[r2SCAN meta-GGA] AlSiP in R3m: ε∞ = 9.04, vibrational part of the static dielectric constant = 1.46, n = 3.01, refractive index anisotropy (Δn) = 0.053, sub-gap reflectivity R = 0.251, clamped-ion polarisability = 10.7 Å³ per formula unit